crystal & functional & conduction-band edge of Si$_{0.25}$Ge$_{0.75}$ above that of Si [eV] & valence-band edge of Si above that of Si$_{0.25}$Ge$_{0.75}$ [eV] & calculated band gap of Si [eV] & calculated band gap of Si$_{0.25}$Ge$_{0.75}$ [eV] \\
\hline
Si/Si$_{0.25}$Ge$_{0.75}$ heterostructure, coherently strained to (001)-oriented Si$_{0.75}$Ge$_{0.25}$ & HSE06 with spin–orbit coupling & 0.428 & -0.661 & 0.961 & 0.728 \\